Calculated properties

NbScGe2 (No. 38) was studied in PBEsol, where its cell volume equals 139.3 Å³, its number of formula units Z equals 2 and its volume per atom equals 17.41 Å³.
Ag2Y2Sr3O5Se2 (No. 139) was studied in PBEsol, where its unit-cell volume (28 atoms) equals 514.5 Å³.
Within PBEsol, PbMo3Nb3Ge (No. 146) is found to have a volume of the conventional unit cell (hexagonal axes) of 399.7 Å³, a number of formula units Z of 3 and a volume per atom of 16.66 Å³.
Th3Ba2Na3F18 (No. 229) was studied in r2SCAN, where its conventional cell volume equals 1579 Å³ and its number of formula units Z equals 4.
Within r2SCAN+rVV10, ordered Hf0.5Ti0.5Se2 (No. 12) is found to have a unit cell volume (12 atoms) of 284.4 Å³ and a volume per atom of 23.70 Å³.
L12 LaPd3 (Pm-3m) was studied in r2SCAN, where its unit cell volume equals 74.16 Å³ and its number of formula units Z equals 1.
Co6FeGe (No. 187) was studied in PET-OMat-S (machine-learned potential), where its cell volume (8 atoms) equals 88.17 Å³.
Mg5OS4 (No. 156) was studied in r2SCAN+rVV10, where its cell volume equals 167.5 Å³ and its number of atoms in the cell equals 10.
Within MACE-MPA-0 (machine-learned potential), WTiN2 (No. 123) is found to have a unit-cell volume of 39.24 Å³ and a number of atoms in the cell of 4.
dilithium oxide (Li2O) (No. 186) was studied in r2SCAN, where its volume of the unit cell equals 49.50 Å³, its number of formula units Z equals 2 and its volume per atom equals 8.250 Å³.
Be3Cd4S6Se (No. 160) was studied in PET-OMat-S (machine-learned potential), where its conventional cell volume (hexagonal axes) equals 894.9 Å³, its number of atoms in the cell equals 42 and its volume per atom equals 21.31 Å³.
Within MACE-MPA-0 (machine-learned potential), Ni12PtFeCo4 (No. 2) is found to have a volume of the unit cell of 203.9 Å³, a number of formula units Z of 1 and a volume per atom of 11.33 Å³.
Within r2SCAN, Hg4SnSe2Te3 (R3m) is found to have a conventional cell volume (hexagonal axes, Z = 3) of 813.2 Å³ and a volume per atom of 27.11 Å³.
Within PET-OMAD-S (machine-learned potential), MgSe2 (Pnnm) is found to have a unit cell volume (6 atoms) of 136.2 Å³ and a volume per atom of 22.70 Å³.
Zn3SeTe2 (No. 164) was studied in MACE-MPA-0 (machine-learned potential), where its conventional cell volume (Z = 1) equals 133.7 Å³ and its volume per atom equals 22.28 Å³.
Within PBEsol, Li6TaNb2O6 (P-31m) is found to have a unit-cell volume of 133.1 Å³ and a number of atoms in the cell of 15.
Within TPSS, Nb2SiN (No. 123) is found to have a volume of the conventional unit cell (Z = 1) of 56.17 Å³.
Within vdW-DF2, MgLaAu2Zn2 (P-3m1) is found to have a unit cell volume (Z = 1) of 137.4 Å³ and a volume per atom of 22.91 Å³.
Within r2SCAN, Zr4Hf (No. 71) is found to have a unit cell volume of 229.1 Å³ and a number of formula units Z of 2.
Within SevenNet-0 (machine-learned potential), lithium metaniobate (LiNbO3) (No. 15) is found to have a unit cell volume (Z = 8) of 505.2 Å³.
Within rSCAN, indium pyrosilicate (In2Si2O7) (No. 227) is found to have a volume of the conventional unit cell (Z = 8) of 838.2 Å³.
Within r2SCAN, HoAsSe (No. 62) is found to have a unit-cell volume of 263.6 Å³ and a number of formula units Z of 4.
NiZr (Pm-3m) was studied in PBEsol, where its unit-cell volume equals 31.71 Å³, its number of formula units Z equals 1 and its volume per atom equals 15.86 Å³.
Within revTPSS, Cu3Au-type Cu3Pt is found to have a cell volume (4 atoms) of 49.12 Å³ and a volume per atom of 12.28 Å³.
Pd2RhY3Mg3 (No. 189) was studied in SevenNet-l3i5 (machine-learned potential), where its unit-cell volume equals 195.5 Å³ and its number of atoms in the cell equals 9.
Within PBEsol, ordered Ba2Al0.5In0.5SnBi (No. 6) is found to have a cell volume of 365.1 Å³ and a number of atoms in the cell of 10.
Within r2SCAN, ordered InP0.5As0.5 (No. 198) is found to have a unit cell volume (16 atoms) of 397.0 Å³ and a volume per atom of 24.81 Å³.
NbCoBr6 (No. 1) was studied in r2SCAN+U+rVV10, where its cell volume (8 atoms) equals 231.2 Å³ and its volume per atom equals 28.90 Å³.
Cs2VOF5 (I4mm) was studied in r2SCAN+D3(BJ)-ATM, where its unit cell volume (Z = 2) equals 355.7 Å³.
La3CaO4Se3 (No. 38) was studied in r2SCAN, where its volume of the conventional unit cell equals 459.6 Å³, its number of atoms in the cell equals 22 and its volume per atom equals 20.89 Å³.
Within r2SCAN, CdCaOSe (No. 186) is found to have a conventional cell volume of 168.0 Å³, a number of atoms in the cell of 8 and a volume per atom of 21.00 Å³.
LaCuPb (P63mc) was studied in PBEsol, where its conventional cell volume (6 atoms) equals 146.5 Å³.